At the PBE level, orthorhombic WPtS2Se2 in #44 shows a volume of the unit cell of 531.7 Å³ and a number of formula units Z of 4.
At the r2SCAN level, tetragonal Sc2HfWO in #123 shows a conventional cell volume of 82.92 Å³, a number of formula units Z of 1 and a volume per atom of 16.58 Å³.
According to r2SCAN, rock salt RaSe in #225 has a volume of the conventional unit cell (8 atoms) of 321.0 Å³ and a volume per atom of 40.13 Å³.
At the EAM (force field) level, PtNi2 in P2/m shows a volume of the unit cell (Z = 2) of 71.15 Å³.
According to PBE, monoclinic CdCr2O5 in #15 has a unit cell volume (Z = 4) of 385.0 Å³.
At the r2SCAN+U level, monoclinic MnMoSCl3 in #6 shows a unit cell volume (Z = 2) of 274.6 Å³.
According to r2SCAN, orthorhombic Ba2CaNi3Sn3Ge6 in #42 has a conventional cell volume of 1286 Å³ and a number of formula units Z of 4.
According to r2SCAN, rhombohedral Al7P4Sb3 in #160 has a conventional cell volume (hexagonal axes, 42 atoms) of 1013 Å³.
According to r2SCAN+D4, Zn(OH)2 in P212121 has a unit cell volume (Z = 4) of 206.6 Å³.
According to PET-MAD-S 1.6 (machine-learned potential), cubic AlSb in #205 has a unit cell volume (Z = 8) of 431.5 Å³ and a volume per atom of 26.97 Å³.
According to r2SCAN+rVV10, orthorhombic YTe2S in #63 has a cell volume (16 atoms) of 427.8 Å³ and a volume per atom of 26.74 Å³.
At the r2SCAN level, trigonal CaPtGeO6 in #163 shows a unit-cell volume (Z = 2) of 223.6 Å³.